cubic Zr3AlC (Pm-3m, No. 221) by LDA => cell volume V 88.59 Å³, number of atoms in the cell 5
RbKAg2Cl6 (P-1) by PBEsol (remark: doubtful: two programs disagree under PBEsol) => unit cell volume (10 atoms) 287.7 Å³
orthorhombic RuCoPtSi6 (Imm2, No. 44) by CHGNet 0.3.0 (machine-learned potential) (remark: doubtful: it relaxed to a cell whose proportions differ from the given one's by over 8%) => cell volume 259.6 Å³, number of atoms in the cell 18
orthorhombic CrOCl (Pmmn, No. 59) by PBEsol => conventional cell volume (Z = 2) 98.22 Å³